Calculated properties

r²SCAN predicts that InAu6Ca5 (space group Immm) has an electrons per atom (filled shells, Au 5d) of 9.8, a band centre from the Fermi level (filled shells, Au 5d) of -4.69 eV, an electrons per atom (filled shells, In 5s) of 1.6, a band centre from the Fermi level (filled shells, In 5s) of -5.10 eV, an electrons per atom (filled shells, In 5p) of 2.7 and a band centre from the Fermi level (filled shells, In 5p) of -2.70 eV. r²SCAN gives MoPbRbO5 (space group C2/c) an electrons per atom (filled shells, Rb 4p) of 6.0, a band centre from the Fermi level (filled shells, Rb 4p) of -10.34 eV, an electrons per atom (filled shells, Pb 6s) of 1.4, a band centre from the Fermi level (filled shells, Pb 6s) of -6.73 eV, an electrons per atom (filled shells, Pb 6p) of 0.9 and a band centre from the Fermi level (filled shells, Pb 6p) of -4.69 eV. r²SCAN predicts that Ga8Ag3Mg3 (space group Immm) has an electrons per atom (filled shells, Ag 4d) of 9.8, a band centre from the Fermi level (filled shells, Ag 4d) of -5.65 eV, an electrons per atom (filled shells, Ga 4s) of 1.2, a band centre from the Fermi level (filled shells, Ga 4s) of -6.77 eV, an electrons per atom (filled shells, Ga 4p) of 2.5 and a band centre from the Fermi level (filled shells, Ga 4p) of -3.70 eV. r²SCAN gives MoMnFe (space group Imma) an electrons per atom (filled shells, Mo 4d) of 5.4, a band centre from the Fermi level (filled shells, Mo 4d) of -2.40 eV, an electrons per atom (filled shells, Mn 3d) of 5.7, a band centre from the Fermi level (filled shells, Mn 3d) of -2.81 eV, an electrons per atom (filled shells, Fe 3d) of 6.8 and a band centre from the Fermi level (filled shells, Fe 3d) of -2.38 eV. r2SCAN+rVV10 gives Ta7S12 (space group C2/m) an electrons per atom (filled shells, Ta 5d) of 3.9, an electrons per atom (filled shells, S 3p) of 4.4 and a band centre from the Fermi level (filled shells, S 3p) of -3.95 eV. r2SCAN+rVV10 gives Cs4H2ClF (space group Imma) an electrons per atom (filled shells, F 2p) of 5.8 and a band centre from the valence band top (filled shells, F 2p) of -2.92 eV. r2SCAN+rVV10 gives SnLa2Cl2 (space group P-3m1) an electrons per atom (filled shells, La 5d) of 1.7, a band centre from the valence band top (filled shells, La 5d) of -2.55 eV, an electrons per atom (filled shells, La 4f) of 0.2, a band centre from the valence band top (filled shells, La 4f) of -1.68 eV, an electrons per atom (filled shells, Sn 5s) of 1.4 and a band centre from the valence band top (filled shells, Sn 5s) of -6.23 eV. r²SCAN gives Sc2Bi (space group I4/mmm) an electrons per atom (filled shells, Sc 3d) of 1.9, a band centre from the Fermi level (filled shells, Sc 3d) of -1.47 eV, an electrons per atom (filled shells, Bi 6s) of 1.6, a band centre from the Fermi level (filled shells, Bi 6s) of -11.69 eV, an electrons per atom (filled shells, Bi 6p) of 4.0 and a band centre from the Fermi level (filled shells, Bi 6p) of -3.30 eV. r²SCAN gives PuPdIn (space group P63/mmc) an electrons per atom (filled shells, In 5s) of 1.0, a band centre from the Fermi level (filled shells, In 5s) of -5.82 eV, an electrons per atom (filled shells, In 5p) of 1.7 and a band centre from the Fermi level (filled shells, In 5p) of -2.44 eV. r2SCAN+U predicts that Cr2Te4O11 (space group P2_1/c) has an electrons per atom (filled shells, Cr 3d) of 4.0, a band centre from the valence band top (filled shells, Cr 3d) of -2.09 eV, an electrons per atom (filled shells, Te 5s) of 1.4, a band centre from the valence band top (filled shells, Te 5s) of -8.53 eV, an electrons per atom (filled shells, Te 5p) of 1.9 and a band centre from the valence band top (filled shells, Te 5p) of -4.74 eV. r²SCAN predicts that Sc2LaS3 (space group P-3m1) has an electrons per atom (filled shells, La 5d) of 2.2, an electrons per atom (filled shells, La 4f) of 0.2, a band centre from the Fermi level (filled shells, La 4f) of -2.38 eV, an electrons per atom (filled shells, Sc 3d) of 1.9, a band centre from the Fermi level (filled shells, Sc 3d) of -3.64 eV and an electrons per atom (filled shells, S 3p) of 4.7. r²SCAN gives Mn2V13 (space group P-1) an electrons per atom (filled shells, V 3d) of 4.0, a band centre from the Fermi level (filled shells, V 3d) of -1.50 eV, an electrons per atom (filled shells, Mn 3d) of 6.0 and a band centre from the Fermi level (filled shells, Mn 3d) of -1.80 eV. r²SCAN gives SrCuO4 (space group P-1) an electrons per atom (filled shells, Cu 3d) of 9.0, a band centre from the valence band top (filled shells, Cu 3d) of -2.97 eV, an electrons per atom (filled shells, O 2p) of 4.6 and a band centre from the valence band top (filled shells, O 2p) of -3.06 eV. r²SCAN gives InAu2Sr8 (space group C2/m) an electrons per atom (filled shells, Au 5d) of 9.9, a band centre from the Fermi level (filled shells, Au 5d) of -4.67 eV, an electrons per atom (filled shells, In 5s) of 1.7, a band centre from the Fermi level (filled shells, In 5s) of -4.91 eV, an electrons per atom (filled shells, In 5p) of 3.7 and a band centre from the Fermi level (filled shells, In 5p) of -0.92 eV. r²SCAN predicts that Co4Y5 (space group C2/m) has an electrons per atom (filled shells, Y 4d) of 2.1, a band centre from the Fermi level (filled shells, Y 4d) of -1.74 eV, an electrons per atom (filled shells, Co 3d) of 7.9 and a band centre from the Fermi level (filled shells, Co 3d) of -2.10 eV. r2SCAN+rVV10 gives Ce2TlCs3Te6 (space group C2/m) an electrons per atom (filled shells, Ce 4f) of 1.1, a band centre from the valence band top (filled shells, Ce 4f) of -0.71 eV, an electrons per atom (filled shells, Te 5s) of 1.7, a band centre from the valence band top (filled shells, Te 5s) of -10.00 eV, an electrons per atom (filled shells, Te 5p) of 4.6 and a band centre from the valence band top (filled shells, Te 5p) of -1.41 eV. r²SCAN gives InCuNiSr (space group R3m) an electrons per atom (filled shells, In 5p) of 3.0 and a band centre from the Fermi level (filled shells, In 5p) of -2.47 eV. r²SCAN predicts that Rh3B2 (space group Fdd2) has an electrons per atom (filled shells, Rh 4d) of 8.1, a band centre from the Fermi level (filled shells, Rh 4d) of -3.06 eV, an electrons per atom (filled shells, B 2p) of 2.3 and a band centre from the Fermi level (filled shells, B 2p) of -4.46 eV. r²SCAN gives MoTa7 (space group Pmmm) an electrons per atom (filled shells, Ta 5d) of 4.0, a band centre from the Fermi level (filled shells, Ta 5d) of -1.80 eV, an electrons per atom (filled shells, Mo 4d) of 5.4 and a band centre from the Fermi level (filled shells, Mo 4d) of -1.95 eV. r²SCAN gives SnZn2Pt9 (space group P4/mmm) an electrons per atom (filled shells, Pt 5d) of 9.0, a band centre from the Fermi level (filled shells, Pt 5d) of -3.30 eV, an electrons per atom (filled shells, Zn 3d) of 10, a band centre from the Fermi level (filled shells, Zn 3d) of -7.03 eV, an electrons per atom (filled shells, Sn 5s) of 1.5 and a band centre from the Fermi level (filled shells, Sn 5s) of -7.88 eV. r²SCAN gives In2Ag4La3 (space group C2/m) an electrons per atom (filled shells, La 5d) of 2.2, a band centre from the Fermi level (filled shells, La 5d) of -1.96 eV, an electrons per atom (filled shells, La 4f) of 0.2, a band centre from the Fermi level (filled shells, La 4f) of -1.37 eV, an electrons per atom (filled shells, Ag 4d) of 9.7 and a band centre from the Fermi level (filled shells, Ag 4d) of -4.96 eV. r2SCAN+U predicts that V3ZnCs2F12 (space group R-3m) has an electrons per atom (filled shells, Cs 5p) of 6.0, a band centre from the Fermi level (filled shells, Cs 5p) of -9.26 eV, an electrons per atom (filled shells, Zn 3d) of 10, a band centre from the Fermi level (filled shells, Zn 3d) of -6.29 eV, an electrons per atom (filled shells, V 3d) of 3.1 and a band centre from the Fermi level (filled shells, V 3d) of -2.82 eV. r2SCAN+U gives Tl4Mg3MnF12 (space group Im-3m) an electrons per atom (filled shells, F 2p) of 5.7 and a band centre from the valence band top (filled shells, F 2p) of -3.58 eV. r²SCAN gives CuIr3La6 (space group P2_1/m) an electrons per atom (filled shells, La 5d) of 2.1, a band centre from the Fermi level (filled shells, La 5d) of -2.24 eV, an electrons per atom (filled shells, La 4f) of 0.2, a band centre from the Fermi level (filled shells, La 4f) of -2.28 eV, an electrons per atom (filled shells, Ir 5d) of 8.0 and a band centre from the Fermi level (filled shells, Ir 5d) of -2.74 eV. r2SCAN+rVV10 predicts that C6H8ClNO2 (space group P-1) has an electrons per atom (filled shells, N 2p) of 3.5, a band centre from the valence band top (filled shells, N 2p) of -7.09 eV, an electrons per atom (filled shells, Cl 3p) of 5.7 and a band centre from the valence band top (filled shells, Cl 3p) of -1.01 eV. r²SCAN predicts that La2Pd3Ga5 (space group Ibam) has an electrons per atom (filled shells, La 5d) of 2.1, a band centre from the Fermi level (filled shells, La 5d) of -2.39 eV, an electrons per atom (filled shells, La 4f) of 0.2, a band centre from the Fermi level (filled shells, La 4f) of -1.75 eV, an electrons per atom (filled shells, Pd 4d) of 9.2 and a band centre from the Fermi level (filled shells, Pd 4d) of -3.45 eV. r²SCAN gives Sn2Au3PdLa2 (space group P3m1) an electrons per atom (filled shells, Au 5d) of 9.6, a band centre from the Fermi level (filled shells, Au 5d) of -4.76 eV, an electrons per atom (filled shells, Sn 5s) of 1.5, a band centre from the Fermi level (filled shells, Sn 5s) of -7.40 eV, an electrons per atom (filled shells, Sn 5p) of 2.9 and a band centre from the Fermi level (filled shells, Sn 5p) of -2.60 eV. r²SCAN gives Ga2Pd2Mg2La (space group R-3m) an electrons per atom (filled shells, Ga 4s) of 1.3, a band centre from the Fermi level (filled shells, Ga 4s) of -6.44 eV, an electrons per atom (filled shells, Ga 4p) of 2.6 and a band centre from the Fermi level (filled shells, Ga 4p) of -2.33 eV. r²SCAN predicts that Ni5Co2Hf2 (space group C2/m) has an electrons per atom (filled shells, Hf 5d) of 3.2, a band centre from the Fermi level (filled shells, Hf 5d) of -2.86 eV, an electrons per atom (filled shells, Co 3d) of 7.8, a band centre from the Fermi level (filled shells, Co 3d) of -2.67 eV, an electrons per atom (filled shells, Ni 3d) of 8.8 and a band centre from the Fermi level (filled shells, Ni 3d) of -2.07 eV. r2SCAN+rVV10 gives Ca2GeTe3 (space group Immm) an electrons per atom (filled shells, Ge 4s) of 1.9, a band centre from the valence band top (filled shells, Ge 4s) of -6.70 eV, an electrons per atom (filled shells, Ge 4p) of 2.0, an electrons per atom (filled shells, Te 5s) of 1.8, a band centre from the valence band top (filled shells, Te 5s) of -10.32 eV and an electrons per atom (filled shells, Te 5p) of 5.0. r²SCAN predicts that Al5ZnTi4 (space group P4/m) has an electrons per atom (filled shells, Ti 3d) of 3.0, a band centre from the Fermi level (filled shells, Ti 3d) of -1.43 eV, an electrons per atom (filled shells, Zn 3d) of 9.9, a band centre from the Fermi level (filled shells, Zn 3d) of -7.55 eV, an electrons per atom (filled shells, Al 3p) of 2.5 and a band centre from the Fermi level (filled shells, Al 3p) of -3.15 eV. r²SCAN predicts that Ti8C4ON3 (space group R-3m) has an electrons per atom (filled shells, N 2p) of 4.2 and a band centre from the Fermi level (filled shells, N 2p) of -5.03 eV.